First-principles data

Calculations on corundum-type rhodium(III) oxide (temperature: 300) with DFT-r2SCAN yield a largest principal value of the r2SCAN BTE lattice thermal conductivity tensor at 300 K of 67.22 W m⁻¹ K⁻¹, an isotope-pure κ_ph at T = 300 K, averaged over directions (BTE, r2SCAN) of 66.27 W m⁻¹ K⁻¹, a four-phonon (4ph) share of scattering among the phonons responsible for heat transport at 300 K from the Peierls–Boltzmann equation in r2SCAN of 2 % and a MFP below which phonons contribute 50% of κ_lat at 300 K (r²SCAN, BTE) of 168.4 nm. Calculations on La₄Y₂O₆Te₃ (I4/mmm, #139) (temperature: 300) with DFT-r2SCAN yield a largest principal value of the r2SCAN BTE lattice thermal conductivity tensor at 300 K of 5.87 W m⁻¹ K⁻¹, a r2SCAN phonon thermal conductivity κ_ph in the direction of poorest heat conduction at 300 K of 1.66 W m⁻¹ K⁻¹, a r2SCAN anisotropy ratio (max/min) of the lattice thermal conductivity κ_L at 300 K of 3.5, an isotope-pure κ_ph at T = 300 K, averaged over directions (BTE, r2SCAN) of 4.51 W m⁻¹ K⁻¹, a mean relative phonon linewidth at 300 K (r2SCAN) of 2.1 % and a four-phonon (4ph) share of scattering among the phonons responsible for heat transport at 300 K from the Peierls–Boltzmann equation in r2SCAN of 11 %.